Calculated properties

Q: What does PBEsol give for La2Gd2O3N in #6?
A: The volume of the unit cell (Z = 1) is 124.2 Å³ and the volume per atom is 15.52 Å³.

Task: estimate the HSE06 result for Zn2Cd4S3Te3 in #156.
Answer: volume of the conventional unit cell (12 atoms) 337.6 Å³

Q: What does r2SCAN+rVV10 give for CaKGeCl5 in #15?
A: The volume of the unit cell (32 atoms) is 938.2 Å³ and the volume per atom is 29.32 Å³.

Task: estimate the r2SCAN result for RhZn2 in Pnma.
Answer: unit cell volume 162.1 Å³ and number of formula units Z 4

Q: What does PBEsol give for CuBaAs in #187?
A: The unit cell volume is 72.16 Å³ and the number of atoms in the cell is 3.

Q: What does r2SCANh give for CaZn7Te8O32 in C2?
A: The cell volume V is 1085 Å³, the number of atoms in the cell is 96 and the volume per atom is 11.30 Å³.

Task: estimate the r2SCAN+D3(BJ)-ATM result for Fr2AgGaF6 in Fm-3m.
Answer: unit cell volume (40 atoms) 697.9 Å³

Q: What does rVV10 give for Bi2Au2O2SSe in #99?
A: The cell volume V (Z = 1) is 154.8 Å³.

Q: What does r2SCAN give for Al2Ga3AsSb4 in #8?
A: The unit-cell volume is 555.1 Å³ and the number of formula units Z is 2.

Q: What does PBE+D3(BJ) give for Ti2Cl3Br3 in Pm?
A: The cell volume (8 atoms) is 203.5 Å³.

Task: estimate the PBE result for AlGaInAs3 in #156.
Answer: volume of the unit cell (Z = 2) 307.2 Å³ and volume per atom 25.60 Å³

Task: estimate the r2SCAN result for Ti2NdLiO6 in #26.
Answer: cell volume V 224.8 Å³ and number of formula units Z 2

Q: What does PBEsol give for ZnPtSr in #62?
A: The volume of the conventional unit cell is 253.5 Å³, the number of atoms in the cell is 12 and the volume per atom is 21.13 Å³.

Q: What does r2SCAN+rVV10 give for K2V2HCl5 in Amm2?
A: The unit cell volume is 450.0 Å³ and the number of formula units Z is 2.

Task: estimate the HSE12+SOC result for TiGe in P4/mmm.
Answer: volume of the unit cell 30.94 Å³ and number of atoms in the cell 2

Task: estimate the r2SCAN+rVV10 result for ZnHgK2As2 in #187.
Answer: unit-cell volume 165.7 Å³ and number of atoms in the cell 6

Task: estimate the r2SCAN result for GaNi5Ca3 in #74.
Answer: unit cell volume (36 atoms) 563.8 Å³

Q: What does PET-OMAD-S (machine-learned potential) give for ZnHgO2 in #160?
A: The unit-cell volume (hexagonal axes) is 169.5 Å³ and the number of formula units Z is 3.

Task: estimate the HSE03 result for WV4Ta in #216.
Answer: cell volume 343.9 Å³ and number of formula units Z 4

Q: What does r2SCAN+SOC give for TiYGe in #129?
A: The unit cell volume is 126.0 Å³, the number of formula units Z is 2 and the volume per atom is 21.00 Å³.

Q: What does RPBE give for alpha-GeTe?
A: The volume of the conventional unit cell (hexagonal axes) is 177.9 Å³, the number of atoms in the cell is 6 and the volume per atom is 29.64 Å³.

Q: What does r2SCAN give for Zr4CrSi3 in I4/mcm?
A: The conventional cell volume is 566.4 Å³ and the number of formula units Z is 4.

Q: What does r2SCAN give for LuLa3BaSi3O13 in #173?
A: The conventional cell volume (42 atoms) is 583.8 Å³.

Task: estimate the r2SCAN+D4 result for Ge2ON2 in Cmc21.
Answer: volume of the conventional unit cell (Z = 4) 272.6 Å³ and volume per atom 13.63 Å³

Task: estimate the r2SCAN+rVV10 result for Sc2YRb3Te6 in #12.
Answer: conventional cell volume (24 atoms) 832.6 Å³

Q: What does r2SCAN0 give for rock-salt ZrN in Fm-3m?
A: The cell volume is 94.96 Å³ and the number of formula units Z is 4.

Task: estimate the HSE06 result for HfNb2Au in P4/mmm.
Answer: unit cell volume (Z = 1) 74.65 Å³

Task: estimate the PBEsol result for ZnHgSe2 in #186.
Answer: cell volume V (8 atoms) 203.7 Å³

Q: What does r2SCAN+rVV10 give for Li2C12IBr in P1?
A: The cell volume is 217.3 Å³ and the number of formula units Z is 1.

Task: estimate the MACE-MPA-0 (machine-learned potential) result for Ga3SbN3As in P3m1.
Answer: volume of the conventional unit cell (Z = 1) 125.6 Å³ and volume per atom 15.69 Å³

Q: What does PET-OMat-S (machine-learned potential) give for Zn3CdSeSTe2 in #8?
A: The unit cell volume is 433.9 Å³ and the number of atoms in the cell is 16.

Q: What does r2SCAN+U give for CrAlMnO4 spinel in #74?
A: The unit cell volume is 288.4 Å³ and the number of formula units Z is 4.